formula & symmetry & method & result \\
\hline
AgAuBaO₄Sr & P-1 & SevenNet-l3i5 (machine-learned potential) & cell volume (8 atoms) 140.5 Å³ \\
Sc2AlSiSe4 & P-3m1 & HSE06 hybrid DFT & cell volume V 416.5 Å³; number of atoms in the cell 16; volume per atom 26.03 Å³ \\
LiBO2 & Pca21 & r2SCAN meta-GGA & cell volume 228.8 Å³; number of formula units Z 8; volume per atom 7.150 Å³ \\
NW₂ & P6₃/mmc & r2SCAN+rVV10 & unit-cell volume (Z = 2) 72.24 Å³; volume per atom 12.04 Å³ \\
cubic perovskite CsGeI₃ & - & DFT-LDA & cell volume V 189.7 Å³; number of atoms in the cell 5 \\
B₂NSb & R3m & PET-OMAD-S (machine-learned potential) & unit cell volume (hexagonal axes, Z = 3) 141.9 Å³ \\
ClORh & Pmmn & r2SCAN+D4 & unit cell volume (Z = 2) 97.38 Å³ \\
AlLi₂Pd & F-43m & r2SCAN meta-GGA & conventional cell volume 224.6 Å³; number of formula units Z 4; volume per atom 14.04 Å³ \\
γ-Ge3N4 & Fd-3m & DFT (PBE) & unit cell volume 574.8 Å³; number of formula units Z 8 \\
FeCo4Ni4 & I4/mmm & DFT (PBEsol) & cell volume V 188.7 Å³; number of atoms in the cell 18 \\
NaNp₂O₈Pa & C2 & r2SCAN meta-GGA & volume of the unit cell 309.1 Å³; number of formula units Z 2 \\
IrMg₃O₆ & R3 & r2SCAN meta-GGA & conventional cell volume (hexagonal axes) 313.2 Å³; number of atoms in the cell 30; volume per atom 10.44 Å³ \\
Al₂LaSi₂ & P-3m1 & r2SCAN+rVV10 & conventional cell volume (Z = 1) 108.0 Å³; volume per atom 21.60 Å³ \\
NaBa3Y(BO3)3Cl & C2221 & r2SCAN meta-GGA & volume of the conventional unit cell (72 atoms) 1119 Å³ \\
CoLaNS & P6₃mc & r2SCAN+rVV10 & conventional cell volume 144.4 Å³; number of formula units Z 2 \\
AsAu₂Li & C2 & r2SCAN meta-GGA & volume of the unit cell 631.7 Å³; number of formula units Z 8 \\